DFT results

Crystal, Symmetry, measured, Method, Result
LiSrFeF6, P21/c, -, r2SCAN+U, modulus of rigidity 28.6 GPa; modulus of elasticity 73.6 GPa; Poisson ratio 0.29; mass density 3.73 g/cm^3; bulk modulus −V(∂P/∂V) 56.8 GPa; A^U 0.80
Cs2SiSe2S, C2/m, -, r2SCAN+rVV10, modulus of rigidity 7.4 GPa; modulus of elasticity 19.3 GPa; Poisson ratio 0.31; mass density 3.80 g/cm^3; bulk modulus −V(∂P/∂V) 16.4 GPa; A^U 3.3
HfPtGa, P-62c, -, r2SCAN, modulus of rigidity 87.7 GPa; modulus of elasticity 226 GPa
PtTe, R-3m, -, r2SCAN+rVV10, modulus of rigidity 28.8 GPa; modulus of elasticity 75.6 GPa; Poisson ratio 0.32; mass density 11.7 g/cm^3; bulk modulus −V(∂P/∂V) 60.9 GPa; A^U 1.6
TaMoFe4, F-43m, -, r2SCAN, modulus of rigidity 113 GPa; modulus of elasticity 286 GPa; Poisson ratio 0.27; mass density 10.5 g/cm^3; bulk modulus −V(∂P/∂V) 204 GPa; A^U 0.02
vacancy-ordered double perovskite Cs2ZrCl6, -, density 3.33 g/cm³ (cubic), r2SCAN+rVV10, modulus of rigidity 8.2 GPa; modulus of elasticity 21.0 GPa; Poisson ratio 0.28; mass density 3.45 g/cm^3; bulk modulus −V(∂P/∂V) 15.6 GPa; A^U 0.41
VW6Mo, Cmmm, -, r2SCAN, modulus of rigidity 144 GPa; modulus of elasticity 371 GPa; Poisson ratio 0.29; mass density 16.7 g/cm^3; bulk modulus −V(∂P/∂V) 300 GPa; A^U 0.07
La2SnSe, I41/amd, -, r2SCAN, modulus of rigidity 33 GPa; modulus of elasticity 82 GPa
Sr2CaO3, Fddd, -, r2SCAN, modulus of rigidity 65 GPa; modulus of elasticity 159 GPa